First-principles data

When NbSbO4 (space group Pnna) is calculated with r2SCAN, the shear modulus is 33.3 GPa, the elastic modulus is 88.6 GPa, the negative ratio of transverse to axial strain is 0.33, the calculated density is 5.58 g/cm³, the inverse volume compressibility is 85.0 GPa and the universal anisotropy index (5G_V/GR + KV/KR − 6) is 3.3. When NbSbO4 (stibiocolumbite, Pna21) is measured, the density is 5.68 g/cm³. When a neutral Ba monovacancy in Ni2BaSi2 (space group Cmcm) (Ba-rich) is calculated with r2SCAN, the formation energy before relaxation is 3.73 eV and the ΔM_net is 0.0 Bohr magnetons. When AgYTe2 (space group P-421m) is calculated with r2SCAN, the calculated E_gap is 1.12 eV. We ran r2SCAN on BeLi2SiO4 (space group Pc) (remark: signs depend on the cell's orientation) and found that its electrooptic constant r11 is 1.29 pm/V, its electrooptic constant r31 is -0.59 pm/V, its electrooptic constant r21 is -0.46 pm/V, its electrooptic constant r53 is -0.39 pm/V, its electrooptic constant r62 is -0.38 pm/V and its electrooptic constant r51 is -0.15 pm/V. When ZnRb2H4 (space group Pnma) is calculated with r2SCAN, the calculated E_gap is 4.58 eV. When AgPdMg4 (space group P4/mmm) is calculated with r2SCAN, the reflectivity (450 nm) is 72 %, the reflectivity (550 nm) is 69 %, the reflectivity (633 nm) is 64 % and the reflectivity (650 nm) is 63 %. When PtBaTl2O4 (space group I-4m2) is calculated with AM05, the volume per atom is 17.7 Å³ per atom. We ran r2SCAN on Y2RhGe (space group P21/m) and found that its mean Bader atomic volume of yttrium is 16.4 Å³, its mean Bader atomic volume of rhodium is 28.5 Å³ and its mean Bader atomic volume of germanium is 28.1 Å³.